{"formula": "tetragonal B₂PAs", "sg": "I4̄2d", "xc": "PET-OMat-S+D3(BJ) (machine-learned potential)", "unit-cell volume [Å³]": 199.2, "number of atoms in the cell": 16}
{"formula": "MnW3Fe2B4", "sg": "Amm2", "xc": "PBEsol", "unit-cell volume [Å³]": 197.6, "number of formula units Z": 2}
{"formula": "Sc2TiO5", "sg": "C2/m", "xc": "r2SCAN+U", "unit-cell volume [Å³]": 392.6, "number of atoms in the cell": 32}
{"formula": "tetragonal ZnNaGe", "sg": "P4/nmm", "xc": "PBEsol", "unit-cell volume [Å³]": 119.7, "number of formula units Z": 2, "volume per atom [Å³]": 19.95}
{"formula": "trigonal TaTeSe", "sg": "P3m1", "xc": "r2SCAN+rVV10", "unit-cell volume (3 atoms) [Å³]": 73.80}
{"formula": "MgZn2O3", "sg": "P3m1", "xc": "PBE", "unit-cell volume (6 atoms) [Å³]": 73.90}
{"formula": "trigonal Zn₃MgSSe₃", "sg": "P3m1", "xc": "SG4", "unit-cell volume [Å³]": 179.3, "number of atoms in the cell": 8}
{"formula": "monoclinic Tl₂LaAcTe₃Se", "sg": "Pm", "xc": "HSE06", "unit-cell volume [Å³]": 306.2, "number of formula units Z": 1, "volume per atom [Å³]": 38.28}
{"formula": "monoclinic WTa₆C₇", "sg": "C2/m", "xc": "r²SCAN", "unit-cell volume [Å³]": 309.2, "number of atoms in the cell": 28}
{"formula": "tetragonal CuPt₄Ni₃", "sg": "P4/mmm", "xc": "LDA", "unit-cell volume (Z = 1) [Å³]": 100.9}
{"formula": "cubic Ti₃La₂O₉", "sg": "I23", "xc": "r²SCAN", "unit-cell volume [Å³]": 746.5, "number of formula units Z": 4}
{"formula": "rhombohedral BiNa₂Cs", "sg": "R3m", "xc": "SevenNet-0 (machine-learned potential)", "unit-cell volume (hexagonal axes, Z = 3) [Å³]": 545.4}
{"formula": "tetragonal Al₄Ga₂ZnLa", "sg": "P4/mmm", "xc": "TM", "unit-cell volume [Å³]": 150.2, "number of atoms in the cell": 8}
{"formula": "tetragonal AuSr₂", "sg": "I4/mmm", "xc": "SevenNet-l3i5 (machine-learned potential)", "unit-cell volume (6 atoms) [Å³]": 219.6}
{"formula": "monoclinic Zr₄N₅", "sg": "C2/m", "xc": "r²SCAN", "unit-cell volume (Z = 2) [Å³]": 237.8}
{"formula": "tetragonal In₂Pt₂K", "sg": "I4/mmm", "xc": "r2SCAN+rVV10", "unit-cell volume [Å³]": 262.4, "number of atoms in the cell": 10, "volume per atom [Å³]": 26.24}
{"formula": "orthorhombic AlFeCo₂", "sg": "Cmmm", "xc": "EAM (force field)", "unit-cell volume [Å³]": 96.41, "number of formula units Z": 2}
{"formula": "crednerite MnCuO₂", "xc": "SevenNet-l3i5 (machine-learned potential)", "unit-cell volume [Å³]": 97.03, "number of atoms in the cell": 8}
{"formula": "Sb4Se3Te3", "sg": "C2/m", "xc": "rev-vdW-DF2", "unit-cell volume [Å³]": 627.1, "number of formula units Z": 2}
{"formula": "RhIrNi2Al4", "sg": "Pmm2", "xc": "MS-B86bl", "unit-cell volume (Z = 1) [Å³]": 101.8, "volume per atom [Å³]": 12.73}
{"formula": "zinc-blende Si₀.₅Ge₀.₅", "xc": "PBEsol", "unit-cell volume (8 atoms) [Å³]": 171.9}
{"formula": "hexagonal IrB", "sg": "P6̄m2", "xc": "PBEsol", "unit-cell volume (Z = 1) [Å³]": 21.28, "volume per atom [Å³]": 10.64}
{"formula": "monoclinic TlNiS", "sg": "C2/m", "xc": "r2SCAN+rVV10", "unit-cell volume (Z = 4) [Å³]": 242.2}
{"formula": "rhombohedral Pb₂P₂Se₆", "sg": "R3̄", "xc": "r2SCAN+rVV10", "unit-cell volume (hexagonal axes) [Å³]": 832.8, "number of formula units Z": 3}